Crystal & Symmetry & Case & Functional & Remark & Highest Γ-point phonon frequency [1/cm] \\
\hline
Ga$_{3}$AgAs$_{2}$Se$_{2}$ & P-4m2, tetragonal & - & PET-MAD-S 1.6+D3(BJ) (machine-learned potential) & without LO-TO splitting & 275 \\
BaRaSe$_{2}$ & R-3m, rhombohedral & same cell size and shape as RaSrSe$_{2}$ & DFT (r2SCAN) & without LO-TO splitting & 147 \\